[PET-OMat-S (machine-learned potential)] SnSiO4 (Pmmm, orthorhombic): cell volume V (12 atoms) = 125.3 Å³
[r2SCAN+D4] Na6OSe2 (P-3m1, trigonal): cell volume (9 atoms) = 178.1 Å³
[rev-vdW-DF2] PdGaOsAsTe2 (P21/c): cell volume V = 496.8 Å³, number of atoms in the cell = 24
[DFT (r2SCAN)] CdGeMoO6 (P3, trigonal): unit-cell volume (9 atoms) = 106.3 Å³